Within DD-RSH-CAM, BrCl3Cs2I2Sn (#42) (+3% biaxial strain in (100), no Poisson relaxation) is found to have a calculated direct band gap of 3.696 eV.